Within r2SCAN+rVV10, amorphous Hf0.53Al0.19Nb0.17Zr0.11O1.99 (remark: a learned potential made the glass) is found to have a harmonic cV at 500 K of 0.416 J g⁻¹ K⁻¹ and a harmonic cV at 600 K of 0.432 J g⁻¹ K⁻¹.
Bi1 La1 Rh1 (#62) was studied in DFT-r2SCAN, where its ρλ along the worst axis equals 21.7 ×10⁻¹⁶ Ω m².
Within DFT-r2SCAN, Cu2 O8 Sr5 (#139) is found to have an elastic shear modulus of 47.9 GPa, a Young's modulus of elasticity of 125 GPa, a Poisson ratio of 0.30, a density ρ of 5.43 g/cc, a bulk modulus of 106 GPa and an AU of 2.1.
Within DFT-HSE06, Rh3In2Sb (Cmcm) is found to have a calculated Eg^SOC of 0.00 eV.
MnWO3 (R-3) was studied in r2SCAN+U, where its bulk modulus K equals 163 GPa.
Within DFT-r2SCAN, Mn1 Rh2 Si1 (#123) is found to have an imaginary dielectric function ε2 (interband only) at 3 eV of 13 and an imaginary dielectric function ε2 (interband only) at 5 eV of 10.
Within DFT-PBEsol, Ni4Pt4Cu (I4/mmm) (+1.5% biaxial strain in the (110) plane) is found to have a V/N of 13 Å³/atom.
Within DFT-PBEsol, C2 Ge2 Hf3 Ti1 (#156) is found to have a lowest ω_opt(Γ) (< 0 if imaginary) of 65.31 cm-1, a phonon-limited in-plane resistivity ρab at room temperature of 19.77 μΩ cm, a c-axis electron-phonon resistivity at room temperature of 26.44 μΩ cm, a total EPC strength λ of 0.400 and a mean free path le of conduction electrons at room temperature of 7.286 nm.
Within DFT-HSE06, ordered ScP0.25Sb0.75 (#65) is found to have a lowest ω_opt(Γ) (< 0 if imaginary) of 79.70 cm-1.
Within DFT-r2SCAN, Ba1 O12 Sn4 Zn3 (#204) is found to have an average Bader charge of Ba of 1.54 e, an average Bader charge of Zn of 1.35 e, an average Bader charge of Sn of 2.57 e and an average Bader charge of O of -1.32 e.
Within DFT-r2SCAN, Bi5 O12 Ru2 (#12) is found to have an elastic constant C46 of 4.6 GPa.
Bi2 Mg6 Sn1 (#71) was studied in DFT-HSE06, where its calculated Eg^SOC equals 0.00 eV.
Within MACE-MPA-0 (machine-learned potential), Ag1 Co3 Ni4 (#123) is found to have a lowest ω_opt(Γ) (< 0 if imaginary) of 69.41 cm-1.
Rh9 Sc2 Ta1 (#123) was studied in DFT-r2SCAN, where its wavelength of the reflectance dip equals 440 nm and its reflectance R(λ_dip) equals 51 %.
Within DD-RSH-CAM, interstitial F in TeOF2 (P21) is found to have a charge-state transition level (1-/1+) referenced to the VBM of 3.53 eV and a charge-state transition level (1-/1+) under the CBM of 3.93 eV.
Within r2SCAN with spin–orbit coupling, electrons in Li3Ba2TaN4 (C2/c) is found to have a Seebeck coefficient at 600 K and a carrier concentration of 1e+18 cm⁻³ of -716 μV/K, a Seebeck coefficient at 600 K and a carrier concentration of 1e+19 cm⁻³ of -518 μV/K, a Seebeck coefficient at 600 K and a carrier concentration of 1e+20 cm⁻³ of -321 μV/K and a Seebeck coefficient at 600 K and a carrier concentration of 1e+21 cm⁻³ of -137 μV/K.
Within DFT-r2SCAN, dicesium lithium hexacyanochromate(III) (#225) is found to have a mean Cs Bader volume of 42.4 Å3, a mean Li Bader volume of 3.1 Å3, a mean Cr Bader volume of 8.1 Å3, a mean C Bader volume of 12.6 Å3 and a mean N Bader volume of 22.4 Å3.
Within DFT-r2SCAN, Ru1 Ta5 (#12) (+3% axial strain in the [010] direction) is found to have a lowest ω_opt(Γ) (< 0 if imaginary) of 118.2 cm-1.
Within DFT-r2SCAN, Ga1 Hf1 Pt1 (#190) (remark: metallic, and in good metals electrons carry most of the heat) is found to have a ratio of bulk modulus to shear modulus of 2.04, a vl of 4.56 km/s, a transverse elastic wave velocity vt of 2.48 km/s, an average sound velocity of 2.77 km/s, a θ_Debye of 319 K and a minimum lattice thermal conductivity κ_min of 0.79 W/(m·K).
Within DFT-r2SCAN, Ni6Pt2Ge (C2/m) is found to have a net magnetization of 0.4 μB/atom.
Within DFT-HSE06, La8 P4 S1 Se2 (#12) (ε = -2.4% along [010], all other strain components zero) is found to have a calculated bandgap energy of 0.0 eV.
Within DFT-r2SCAN, a (010)-oriented Ag1 C3 N3 Rb2 S3 surface (#14) (terminated by Rb over N) is found to have an outward relaxation of surface Rb atoms relative to the slab center of -0.42 angstrom.
Cd2 O4 Ra1 Rb2 (#12) was studied in DFT-r2SCAN, where its dNN(Cd–O) equals 2.10 angstrom, its dNN(Ra–O) equals 2.74 angstrom and its dNN(Rb–O) equals 2.87 angstrom.
Within DFT-r2SCAN, Cu8 Mg3 Zr1 (#156) is found to have a ρλ along the worst axis of 17.0 ×10⁻¹⁶ Ω m².